Calculated properties

ZrNiZn$_{3}$ (P2$_{1}$/m, #11) by r²SCAN → unit-cell volume (Z = 2) 148.4 Å³
SiP (R$\bar{3}$m, #166) by r2SCAN+rVV10 → unit-cell volume (hexagonal axes, 12 atoms) 244.8 Å³
K$_{6}$O$_{2}$Te (P$\bar{3}$1m, #162) by DFT-LDA → unit-cell volume 283.4 Å³, number of atoms in the cell 9
wurtzite AlSb by r2SCAN+D4 → unit-cell volume (Z = 2) 117.0 Å³
BiRe$_{2}$O$_{6}$ (C2/c, #15) by GGA-PBE → unit-cell volume 451.1 Å³, number of formula units Z 4
Au$_{3}$Ti$_{8}$N$_{6}$ (P6$_{3}$/mmc, #194) by r²SCAN → unit-cell volume (Z = 2) 399.8 Å³
Ni$_{4}$CoFe$_{4}$S$_{8}$ (F$\bar{4}$3m, #216) by GGA-PBE → unit-cell volume 959.5 Å³, number of atoms in the cell 68
Zn$_{2}$Cl$_{3}$Br (P3m1, #156) by PBE+D3(BJ) → unit-cell volume 132.9 Å³, number of formula units Z 1
Cs$_{2}$NaAlF$_{6}$ (Fm$\bar{3}$m, #225) by r²SCAN → unit-cell volume 635.6 Å³, number of formula units Z 4
CdPtNiPb (F$\bar{4}$3m, #216) by N12-SX → unit-cell volume (Z = 4) 279.4 Å³
BaAl$_{2}$Si$_{2}$ (P4/nmm, #129) by r²SCAN → unit-cell volume (10 atoms) 220.2 Å³
Mn$_{2}$Au$_{4}$Zn$_{3}$ (C2/m, #12) by HSE → unit-cell volume (Z = 2) 295.0 Å³